monoclinic Ba₃CuFe₂O₉ (space group C2/m); r2SCAN+U; resistivity × MFP, worst axis 76.9 ×10⁻¹⁶ Ω m²; spin polarisation of the current 53 %
Mg3HfCu8 (space group P3m1); DFT (r2SCAN); interband part of Im ε(ω) at a photon energy of 0.5 eV 154; interband part of Im ε(ω) at a photon energy of 0.75 eV 83; interband part of Im ε(ω) at a photon energy of 1 eV 60; interband part of Im ε(ω) at a photon energy of 1.25 eV 37; interband part of Im ε(ω) at a photon energy of 1.5 eV 21; interband part of Im ε(ω) at a photon energy of 2 eV 17
monoclinic Na₂PaSe₃ (space group C2/m); r2SCAN+rVV10; DOS effective mass md* of the conduction band 13 m0; CB effective density of states at 300 K 1.2e+21 per cm³; ΔE to next CB (same spin) 0.00 eV; hole density-of-states effective mass 31 m0; effective DOS Nv (T = 300 K) 4.3e+21 per cm³; energy separation to the next valence band of the same spin 1.86 eV
orthorhombic Ag₃VF₈ (space group C222); DFT (r2SCAN); formation energy per atom -2.01 eV atom⁻¹
tetragonal V₂CrMn₃ (space group P4/mmm); DFT (r2SCAN); relative change in magnetic moment per unit volumetric strain, (dM/M)/(dV/V) 1.17; bulk modulus under hydrostatic loading 93.4 GPa
β-Ga₂O₃–β-In₀.₅Al₁.₅O₃ heterointerface (substrate: β-Ga₂O₃(2̄01)); a dielectric-dependent hybrid + spin-orbit coupling (remark: this method failed a lab check: barrier for holes); VBO (first layer relative to the second layer) 0.0474 eV
Ra2CdNpO6 (space group Fm-3m); r2SCAN+U; magnetic moment per atom 0.00 μB/atom
CrCuTe4 (space group P2/m), -3% biaxial strain in the (100) plane; DFT-PBEsol; density of electronic states g(E) within roughly 0.2 eV on either side of the Fermi level 0.482 states/eV per atom; electron spin polarization in an energy window around EF -13.56 %; maximum spin magnetic moment on a single atom 2.539 μ_B; strain-induced change in total energy 11.07 meV per atom; average in-plane stress (tensile positive) -2.254 GPa
orthorhombic Cs₂Te₃ (space group Cmc2₁), arsenic substituting for tellurium, site 4a at 0 0.28 0.65, in the growth that favours it most; r2SCAN+rVV10 with HSE06 band edges; E_form at the VBM (q = +1) 0.33 eV; E_form at the VBM (q = 0) 0.49 eV; E_form at the VBM (q = -1) 1.62 eV
LaNi2Ge2 (space group I4/mmm), (103) surface, ending in Ni over Ge; DFT (r2SCAN); specific surface energy 1.05 J/m2
wurtzite AlN, gallium substituting for aluminum neighboring germanium substituting for aluminum; DFT (r2SCAN); metastable (+/0) defect level above the top of the valence band 4.55 eV; metastable (0/−) defect level above the top of the valence band 3.77 eV
sodalite-type Ca₄Al₆O₁₃; DFT (r2SCAN) (remark: signs depend on the cell's orientation); d14 coefficient 8.5 pC/N
C2H6N4NaO4P (space group C2/c); r2SCAN+rVV10; 2p-projected electron count per C site in the occupied bands 1.6; normalized first moment of the occupied C 2p projected density of states about the VBM -5.87 eV; 3p-projected electron count per P site in the occupied bands 1.3; normalized first moment of the occupied P 3p projected density of states about the VBM -5.79 eV; 2p-projected electron count per O site in the occupied bands 4.9; normalized first moment of the occupied O 2p projected density of states about the VBM -2.41 eV
stannite CuZn₂InSe₄, neutral selenium-site vacancy, Se-rich; DFT (r2SCAN); unrelaxed formation energy E_f 3.98 eV; total moment difference (final − initial) 0.0 μ_B
trigonal SnPb₂SSe₂ (space group P3̄m1); MACE-MPA-0 (machine-learned potential); lowest optical phonon frequency at Γ (imaginary shown as negative) 36.11 cm^-1
tetragonal Mn₂VO₆ (space group P4₂/mnm); r2SCAN+U; CBM effective mass 1.20 m0
monoclinic C₁₃H₂₄N₂O (space group P2/c); r2SCAN+rVV10; N NQCC (absolute value) 4.63 MHz; N NQR frequency ν_NQR (highest line) 3.75 MHz
D022 TiAl₃; DFT (r2SCAN); temperature coefficient of resistance (TCR) at 300 K 0.42 % per K; specific electrical resistance at 77 K 0.65 μΩ·cm; electrical resistivity ρ at 300 K of a 8 nm wire oriented along the most favourable of the three axes 27 μΩ·cm; current-weighted average electron MFP ⟨ℓ⟩ at 300 K 16 nm; Drude momentum relaxation time at 300 K 26 fs; κe (Wiedemann–Franz, 300 K) 77 W/(m·K)
AgTiO(AsO4) (space group C2/c), (11-1) surface, ending in Ag over O, from the bulk band edges; hybrid DFT (HSE06); conduction band minimum below the vacuum level 4.66 eV
DyCo2Ge2 (space group I4/mmm); DFT (r2SCAN); elastic constant C11 213 GPa; elastic constant C12 61.2 GPa; elastic constant C13 92.3 GPa; elastic constant C33 212 GPa; elastic constant C44 81.6 GPa; elastic constant C66 79.3 GPa
tetragonal Mn₅Si₃ (space group I4/mcm); DFT (r2SCAN); resistivity × MFP, worst axis 25.5 ×10⁻¹⁶ Ω m²
trigonal In₄PAsSb₂(112̄0) surface (space group P3m1), 11.0 Å film; DFT-PBEsol; conduction band minimum below the vacuum level 4.07 eV
thiospinel Ni2CoS4 (space group Fd-3m); DFT (r2SCAN); real relative permittivity (n² − k²) at 633 nm 4.0; ε2 at 633 nm 16
P63/mmc Mg(0001) on P63/mmc Ta4AlC3(0001); r2SCAN+rVV10; ideal work of separation (W_sep) 3.23 J/m2; shortest distance across the interface 3.04 Å; Φ(film) − Φ(substrate) -1.06 eV